DFT results

Crystal	Space group	Functional	Result
Sr3Mg2Cu2As4	P-3m1	r2SCAN meta-GGA	unit cell volume 257.9 Å³; number of atoms in the cell 11
C13H13N3OS	P21	r2SCAN+rVV10	unit cell volume 572.9 Å³; number of formula units Z 2
Pb4Se2STe	Cmmm	DFT-LDA	unit cell volume 440.6 Å³; number of formula units Z 2
La3IrAu	Cmcm	SevenNet-0 (machine-learned potential)	unit cell volume 608.3 Å³; number of formula units Z 4
Ca2IrPtZn	Cm	DFT (PBEsol)	unit cell volume (Z = 2) 200.6 Å³
Pt4Al	I4/m	SG4	unit cell volume 147.5 Å³; number of formula units Z 2
SrSb2	P21/m	r2SCANh	unit cell volume 195.4 Å³; number of formula units Z 2
Zr5GaBi2	Pnma	r2SCAN+rVV10	unit cell volume 717.1 Å³; number of atoms in the cell 32